Formula, Space group, Case, Functional, Remark, Result
RuPt, P4/nmm, -, DFT (PBEsol), -, elastic Debye temperature 409.1 K
LaPtAlGe, "Cmcm, #63", [010] axis strained uniaxially by -2%, TM, -, density of states within about 0.2 eV of the Fermi level 0.610 states/eV per atom
La2Rh2Sb, "Immm, #71", -, r2SCAN meta-GGA, -, field gradient Vzz (La) 8.50 ×10²¹ V/m²; field gradient's asymmetry (La) 0.01; quadrupole coupling size (La) 42.3 MHz; highest NQR line (La) 9.07 MHz; field gradient Vzz (Rh) 13.9 ×10²¹ V/m²; field gradient's asymmetry (Rh) 0.18
CsKOsBr6, "C2, #5", -, r²SCAN+rVV10 shifted to the HSE06 gap, -, refractive index at long wavelengths 1.90; electronic permittivity 3.63; refractive index at 589 nm 2.15; birefringence at long wavelengths 0.059; birefringence at 589 nm 0.231; onset of direct absorption at 1 per μm 1.66 eV
Sc8Si3Te4S, "R-3m, #166", -, r2SCAN meta-GGA, -, states at the Fermi level 0.33 per eV per atom
cinnabar HgTe, -, Te vacancy defect, r²SCAN+rVV10 with HSE06 band edges, further charges may be stable, zero phonon line (hole capture at charge -2) 0.60 eV; relaxation energy (hole capture at charge -2) 0.37 eV; mean phonon energy (hole capture at charge -2) 5 meV; lower bound on the Huang Rhys factor (hole capture at charge -2) 68.9; classical barrier to nonradiative capture (hole capture at charge -2) 0.04 eV
BaSr2Si3O9, "P-1, #2", -, HSE06 hybrid DFT, -, electronic permittivity 2.74; refractive index 1.66; birefringence 0.025; reflectance below the gap 0.061; electronic polarisability 19.0 Å³ per formula unit
C10H10O4, P21/c, -, r²SCAN+rVV10, -, mean Bader charge (C) 0.40 e; mean Bader charge (H) 0.08 e; mean Bader charge (O) -1.21 e